layered LiCrO2 (R-3m) by a learned potential, quasi-harmonic to first order, at constant pressure, on a structure that the potential relaxed and DFT didn't => constant-pressure heat capacity at 300 K from a machine-learning potential 74.8 J/(mol K)
LuY2Tc (Pnma, #62) by a learned potential, quasi-harmonic to first order, at constant pressure, on a structure that the potential relaxed and DFT didn't => constant-pressure heat capacity at 300 K from a machine-learning potential 98.0 J/(mol K)
LuRu2Sb (Fm-3m) by a learned potential, quasi-harmonic to first order, at constant pressure, on a structure that the potential relaxed and DFT didn't => constant-pressure heat capacity at 300 K from a machine-learning potential 96.0 J/(mol K)
Ni3FeO4 (C2/m) by a learned potential, quasi-harmonic to first order, at constant pressure, on a structure that the potential relaxed and DFT didn't => constant-pressure heat capacity at 300 K from a machine-learning potential 165.6 J/(mol K)
CuScW2O8 (P-1, #2) by a learned potential, quasi-harmonic to first order, at constant pressure, on a structure that the potential relaxed and DFT didn't => constant-pressure heat capacity at 300 K from a machine-learning potential 222 J/(mol K)
Zr3V2Sn3B (P63/mcm, #193) by a learned potential, quasi-harmonic to first order, at constant pressure, on a structure that the potential relaxed and DFT didn't => constant-pressure heat capacity at 300 K from a machine-learning potential 205.2 J/(mol K)
MoAlSi (P3212, #153) by PET-OMAD, quasi-harmonic to first order, at constant pressure (on a structure that the potential relaxed and DFT didn't) => constant-pressure heat capacity at 300 K from a machine-learning potential 65.7 J/(mol K)
CaLaAlO4 (I4mm, #107) by PET-MAD, quasi-harmonic to first order, at constant pressure (on a structure that the potential relaxed and DFT didn't) => constant-pressure heat capacity at 300 K from a machine-learning potential 140.0 J/(mol K)
MoZn9 (C2/m, #12) by a learned potential, quasi-harmonic to first order, at constant pressure, on a structure that the potential relaxed and DFT didn't => constant-pressure heat capacity at 300 K from a machine-learning potential 247 J/(mol K)
Ti3Nb2BP3 (P63/mcm, #193) by a learned potential, quasi-harmonic to first order, at constant pressure, on a structure that the potential relaxed and DFT didn't => constant-pressure heat capacity at 300 K from a machine-learning potential 194.4 J/(mol K)
CaEr2Hg6 (P6/mmm, #191) by a learned potential, quasi-harmonic to first order, at constant pressure, on a structure that the potential relaxed and DFT didn't => constant-pressure heat capacity at 300 K from a machine-learning potential 231.3 J/(mol K)
LuPdAs (P63/mmc, #194) by a learned potential, quasi-harmonic to first order, at constant pressure, on a structure that the potential relaxed and DFT didn't => constant-pressure heat capacity at 300 K from a machine-learning potential 73.5 J/(mol K)
Y3Zn6Ga5 (Immm, #71) by a learned potential, quasi-harmonic to first order, at constant pressure, on a structure that the potential relaxed and DFT didn't => constant-pressure heat capacity at 300 K from a machine-learning potential 344 J/(mol K)
Au2ZnP5 (F-43m, #216) by a learned potential, quasi-harmonic to first order, at constant pressure, on a structure that the potential relaxed and DFT didn't => constant-pressure heat capacity at 300 K from a machine-learning potential 180.0 J/(mol K)
Zr3V2Ge3B (P63/mcm, #193) by a learned potential, quasi-harmonic to first order, at constant pressure, on a structure that the potential relaxed and DFT didn't => constant-pressure heat capacity at 300 K from a machine-learning potential 200.7 J/(mol K)
HoCoPd8 (P4/m, #83) by a learned potential, quasi-harmonic to first order, at constant pressure, on a structure that the potential relaxed and DFT didn't => constant-pressure heat capacity at 300 K from a machine-learning potential 246 J/(mol K)
Li11Ir7Pt4Ga22 (C2/m, #12) by a learned potential, quasi-harmonic to first order, at constant pressure, on a structure that the potential relaxed and DFT didn't => constant-pressure heat capacity at 300 K from a machine-learning potential 1025 J/(mol K)
HfZr5 (P-62m, #189) by a learned potential, quasi-harmonic to first order, at constant pressure, on a structure that the potential relaxed and DFT didn't => constant-pressure heat capacity at 300 K from a machine-learning potential 145.2 J/(mol K)
Ba2TiOF6 (Cc, #9) by a learned potential, quasi-harmonic to first order, at constant pressure, on a structure that the potential relaxed and DFT didn't => constant-pressure heat capacity at 300 K from a machine-learning potential 218 J/(mol K)
MgZn2 (P6/mmm, #191) by a learned potential, quasi-harmonic to first order, at constant pressure, on a structure that the potential relaxed and DFT didn't => constant-pressure heat capacity at 300 K from a machine-learning potential 74.4 J/(mol K); vs lab value: MgZn2 (P63/mmc): heat capacity = 75 J/(mol K) (290 to 373 K, mean over 17-100 C)
La2Ir3Ge4 (Cmcm, #63) by a learned potential, quasi-harmonic to first order, at constant pressure, on a structure that the potential relaxed and DFT didn't => constant-pressure heat capacity at 300 K from a machine-learning potential 216.9 J/(mol K)
Zr8MoTc (P4/m) by PET-OMAD, quasi-harmonic to first order, at constant pressure (on a structure that the potential relaxed and DFT didn't) => constant-pressure heat capacity at 300 K from a machine-learning potential 242 J/(mol K)
Sr2MgNi3N3 (Amm2, #38) by a learned potential, quasi-harmonic to first order, at constant pressure, on a structure that the potential relaxed and DFT didn't => constant-pressure heat capacity at 300 K from a machine-learning potential 184.5 J/(mol K)
Y3MgRh4 (Im-3m) by a learned potential, quasi-harmonic to first order, at constant pressure, on a structure that the potential relaxed and DFT didn't => constant-pressure heat capacity at 300 K from a machine-learning potential 192.8 J/(mol K)
LaTc2Si2 (I4/mmm, #139) by a learned potential, quasi-harmonic to first order, at constant pressure, on a structure that the potential relaxed and DFT didn't => constant-pressure heat capacity at 300 K from a machine-learning potential 113.0 J/(mol K)
HfTi2C (Cmmm, #65) by PET-MAD, quasi-harmonic to first order, at constant pressure (on a structure that the potential relaxed and DFT didn't) => constant-pressure heat capacity at 300 K from a machine-learning potential 82.8 J/(mol K)
Mg3TeO6 (R-3) by PET-OMAD, quasi-harmonic to first order, at constant pressure (on a structure that the potential relaxed and DFT didn't) => constant-pressure heat capacity at 300 K from a machine-learning potential 190 J/(mol K)
Th2PtGe2 (P-3m1) by PET-MAD, quasi-harmonic to first order, at constant pressure (on a structure that the potential relaxed and DFT didn't) => constant-pressure heat capacity at 300 K from a machine-learning potential 122.5 J/(mol K)
ordered Mg0.4Hg0.4Cd0.2Pd (P4/mmm, #123) by a learned potential, quasi-harmonic to first order, at constant pressure, on a structure that the potential relaxed and DFT didn't => constant-pressure heat capacity at 300 K from a machine-learning potential 49.0 J/(mol K)
Pt2AlTaO8 (Imm2, #44) by a learned potential, quasi-harmonic to first order, at constant pressure, on a structure that the potential relaxed and DFT didn't => constant-pressure heat capacity at 300 K from a machine-learning potential 209 J/(mol K)
LaTiOsO6 (C2/m, #12) by PET-OMat, quasi-harmonic to first order, at constant pressure, on a structure that the potential relaxed and DFT didn't => constant-pressure heat capacity at 300 K from a machine-learning potential 180.0 J/(mol K)
Mg2TiIr5B2 (P4/mbm) by a learned potential, quasi-harmonic to first order, at constant pressure, on a structure that the potential relaxed and DFT didn't => constant-pressure heat capacity at 300 K from a machine-learning potential 218 J/(mol K)